PBEsol gives SrZn2InGa (I4mm, #107) a volume of the unit cell of 215.1 Å³, a number of formula units Z of 2 and a volume per atom of 21.51 Å³.

r2SCAN gives BaMo6O12 (R-3, #148) a volume of the unit cell (hexagonal axes, Z = 3) of 714.8 Å³.

PBEsol predicts that Ni6SiSe2 (I4mm) has a volume of the unit cell of 226.4 Å³, a number of atoms in the cell of 18 and a volume per atom of 12.58 Å³.

r2SCAN+rVV10 predicts that BaLaO2 (R-3m, #166) has a volume of the unit cell (hexagonal axes, Z = 3) of 224.4 Å³.